Calculated properties

Calculations on perovskite HfBaS$_3$ (temperature: 100) with r2SCAN+rVV10 yield a κ$_{ph}$ ∥ c (100 K, BTE, r2SCAN) of 4.94 W/m-K.